First-principles data

non-crystalline Hf0.55La0.36Ta0.09O1.86 | r2SCAN+rVV10 (remark: a learned potential made the glass) | ⟨Z*⟩ of Hf: 4.87 e | ⟨Z*⟩ of La: 4.27 e | ⟨Z*⟩ of O: -2.54 e | ⟨Z*⟩ of Ta: 5.81 e
non-crystalline Zn0.42Ge0.3W0.2In0.08O1.74 | r2SCAN+rVV10 (remark: a learned potential made the glass) | ⟨Z*⟩ of Ge: 3.44 e | ⟨Z*⟩ of In: 3.39 e | ⟨Z*⟩ of O: -1.89 e | ⟨Z*⟩ of W: 5.06 e | ⟨Z*⟩ of Zn: 2.27 e
non-crystalline Ge0.31As0.19Se0.5 | r2SCAN+rVV10 (remark: a learned potential made the glass) | ⟨Z*⟩ of As: 0.45 e | ⟨Z*⟩ of Ge: 2.19 e | ⟨Z*⟩ of Se: -1.54 e
amorphous As5Se95 | r2SCAN+rVV10 (remark: a learned potential made the glass) | ⟨Z*⟩ of As: 1.55 e | ⟨Z*⟩ of Se: -0.09 e
non-crystalline Ge0.25As0.14Se0.61 | r2SCAN+rVV10 (remark: a learned potential made the glass) | ⟨Z*⟩ of As: 1.41 e | ⟨Z*⟩ of Ge: 2.35 e | ⟨Z*⟩ of Se: -1.29 e
amorphous Ta84W16 oxide | r2SCAN+rVV10 (remark: a learned potential made the glass) | ⟨Z*⟩ of O: -2.45 e | ⟨Z*⟩ of Ta: 6.32 e | ⟨Z*⟩ of W: 6.03 e
amorphous Hf85Si15 oxynitride with 50% N | r2SCAN+rVV10 (remark: a learned potential made the glass) | ⟨Z*⟩ of Hf: 4.87 e | ⟨Z*⟩ of N: -3.17 e | ⟨Z*⟩ of O: -2.65 e | ⟨Z*⟩ of Si: 3.44 e
amorphous Si62P30Y8 oxide | r2SCAN+rVV10 (remark: a learned potential made the glass) | ⟨Z*⟩ of O: -1.60 e | ⟨Z*⟩ of P: 3.51 e | ⟨Z*⟩ of Si: 3.31 e | ⟨Z*⟩ of Y: 3.65 e
non-crystalline Zn0.4Ga0.3Sn0.3O1.45 | r2SCAN+rVV10 (remark: a learned potential made the glass) | ⟨Z*⟩ of Ga: 2.96 e | ⟨Z*⟩ of O: -2.02 e | ⟨Z*⟩ of Sn: 3.95 e | ⟨Z*⟩ of Zn: 2.17 e